Computed values

Ni₄SnAs₃ in Imm2 was studied in r²SCAN, where its PDOS(EF) of nickel 3d orbitals per eV per atom of Ni equals 0.42, its PDOS(EF) of tin 5s orbitals per eV per atom of Sn equals 0.080, its PDOS(EF) of tin 5p orbitals per eV per atom of Sn equals 0.24, its PDOS(EF) of arsenic 4s orbitals per eV per atom of As equals 0.055 and its PDOS(EF) of arsenic 4p orbitals per eV per atom of As equals 0.32.